DFT results

Formula, Symmetry, Method, Result
monoclinic UFeGe, -, r²SCAN, cell volume V 215.8 Å³; number of formula units Z 4; volume per atom 17.98 Å³
monoclinic LaNbO4, -, MACE-MPA-0 (machine-learned potential), cell volume V (24 atoms) 346.0 Å³; volume per atom 14.42 Å³
RbCrSe2, R-3m, PET-OMat-S (machine-learned potential), "cell volume V (hexagonal axes, Z = 3) 303.6 Å³"
Sc2PN, P4/mmm, MS-PBEl, cell volume V (4 atoms) 62.31 Å³; volume per atom 15.58 Å³
TiAgAl2, R3m, PET-OMat-S (machine-learned potential), cell volume V (hexagonal axes) 202.0 Å³; number of atoms in the cell 12
Ca2Rh2Ag, Immm, GGA-PBEsol, cell volume V (Z = 2) 205.1 Å³; volume per atom 20.51 Å³
ZrTaN, P4/nmm, r²SCAN, cell volume V 170.6 Å³; number of atoms in the cell 12
ordered CuInSe1.5S0.5, C2, r²SCAN, cell volume V (16 atoms) 378.4 Å³; volume per atom 23.65 Å³
AgS, C2/m, AM05, cell volume V (8 atoms) 151.4 Å³
Au6AgSn8, R-3, r²SCAN, "cell volume V (hexagonal axes, Z = 3) 1082 Å³"
TiGeF6, Fm-3m, r²SCAN, cell volume V (32 atoms) 550.4 Å³
K2CdPb, Cmcm, r²SCAN, cell volume V (Z = 4) 620.2 Å³
Sm2Rh6BC, Fm-3m, GGA-PBEsol, cell volume V 578.1 Å³; number of atoms in the cell 40
Ce2NBi, P4/nmm, r²SCAN, cell volume V 209.2 Å³; number of formula units Z 2
CsCl-type YCu, -, GGA-PBE, cell volume V 42.21 Å³; number of atoms in the cell 2
AlInN2, R-3m, PET-OMAD-S+D3(BJ) (machine-learned potential), cell volume V (hexagonal axes) 121.8 Å³; number of formula units Z 3
AlTaO4, P2/c, GGA-PBEsol, cell volume V 120.8 Å³; number of formula units Z 2; volume per atom 10.07 Å³
Na2CdSe2, P3m1, GGA-PBEsol, cell volume V 123.0 Å³; number of atoms in the cell 5
Co4ZnGa3, R-3m, PET-OMat-S (machine-learned potential), cell volume V (hexagonal axes) 285.9 Å³; number of atoms in the cell 24; volume per atom 11.91 Å³
MoPd6Zn, P4/mmm, PET-OMat-S (machine-learned potential), cell volume V (8 atoms) 120.4 Å³
ZnBr2, R-3m, r²SCAN+rVV10, cell volume V (hexagonal axes) 224.6 Å³; number of atoms in the cell 9
AuGaTe2, P-3m1, GGA-PBEsol, cell volume V 96.59 Å³; number of formula units Z 1
YSc5C2, C2/m, r²SCAN, cell volume V (16 atoms) 327.3 Å³
LuReC2, P6_3/mmc, r²SCAN, cell volume V (Z = 2) 91.84 Å³
LiPdPb, P6_3/mmc, r²SCAN, cell volume V (6 atoms) 112.7 Å³; volume per atom 18.79 Å³
ordered Ba0.5Sr0.5ZrO3, Amm2, MACE-MPA-0 (machine-learned potential), cell volume V 300.5 Å³; number of atoms in the cell 20; volume per atom 15.03 Å³
Ba2ZnSeO6, Fm-3m, GGA-PBE, cell volume V 531.3 Å³; number of atoms in the cell 40; volume per atom 13.28 Å³
Y2InGaSe, Cm, PET-OMAD-S (machine-learned potential), cell volume V (10 atoms) 232.0 Å³
Al4N2SbP, Pm, r²SCAN, cell volume V (Z = 1) 129.4 Å³
In2O3, C2/m, GGA-PBEsol, cell volume V 368.5 Å³; number of formula units Z 6
VRu5, P1, r²SCAN, cell volume V (6 atoms) 81.03 Å³; volume per atom 13.50 Å³
Ru2IrO5, Pmn2_1, r²SCAN, cell volume V (Z = 4) 351.0 Å³